DFT results

r²SCAN shifted to the HSE06 gap run on Zr2Pd2InBi [I-42d] finished: calculated onset energy in excess of the band gap Eg = 0.28 eV, direct absorption edge (α = 10 μm⁻¹) = 1.37 eV, direct optical absorption coefficient α at λ = 589 nm = 53 per μm, η_max of an ideal 0.5 μm thick solar cell (direct transitions only) = 15.0 %